Simulation summary

- cubic Ba2ZrTiO6 (Fm-3m, No. 225): PBEsol volume of the conventional unit cell 544.6 Å³, number of formula units Z 4
- tetragonal TiH2: PET-OMat-S (machine-learned potential) cell volume V (Z = 2) 43.12 Å³
- tetragonal CuInSnTe4 (I-4, No. 82): PBEsol unit-cell volume (14 atoms) 439.6 Å³
- tetragonal CrNiAl2 (P4/mmm, No. 123): r2SCAN volume of the conventional unit cell (Z = 1) 51.48 Å³
- tetragonal MgAg2SnSe4 (I-42m, No. 121): HSE06 unit-cell volume (16 atoms) 441.2 Å³, volume per atom 27.57 Å³
- Ag3NbSe3Te (R3m): HSE06 unit cell volume (hexagonal axes, 24 atoms) 756.1 Å³, volume per atom 31.50 Å³
- Sc37Si30S7 (C2/m): r2SCAN unit cell volume 2799 Å³, number of atoms in the cell 148
- rhombohedral NiVO3 (R-3, No. 148): r2SCAN unit-cell volume (hexagonal axes, 30 atoms) 289.3 Å³
- Li2PBiO6 (R3): MACE-MPA-0 (machine-learned potential) conventional cell volume (hexagonal axes, 30 atoms) 323.4 Å³
- Ta3NbP4 (Pmmm): PET-OMat-S (machine-learned potential) unit cell volume 130.6 Å³, number of formula units Z 1
- monoclinic Y6Ge3Se2S (C2/m, No. 12): PBEsol unit cell volume 564.4 Å³, number of formula units Z 2
- tetragonal BaO2: PET-OMAD-S (machine-learned potential) unit cell volume 97.13 Å³, number of formula units Z 2